Computed values

When BaSrSb (space group I4/mmm) is calculated with r2SCAN meta-GGA, the net magnetic moment is 0.00 μB per formula unit. When BiRuAl2O6 (space group R3) is calculated with AM05 (remark: another spin order may be lower), the net magnetic moment is 1.0 μB per formula unit. We ran r2SCAN meta-GGA on Rb2CO3 (space group P21/c) and found that its net magnetic moment is 0.00 μB per formula unit. We ran WC on DyCuPb (space group P63mc) (remark: doubtful: the run may have ended in a false, metastable or unconverged electronic or spin state; other calculations of this phase find no net moment) and found that its net magnetic moment is 5.07 μB per formula unit. When KPdFeF5 (space group Imma) is calculated with PBE+U, the net magnetic moment is 0.00 μB per formula unit. We ran DFT (PBEsol) on Al8NbMo3N16H8 (space group P63/mmc) and found that its net magnetic moment is 0.00 μB per formula unit. We ran r2SCAN meta-GGA on gupeiite (Fe3Si) and found that its net magnetic moment is 6.55 μB per formula unit. When Y2Pt (space group Cmc21) is calculated with r2SCAN meta-GGA, the net magnetic moment is 0.00 μB per formula unit.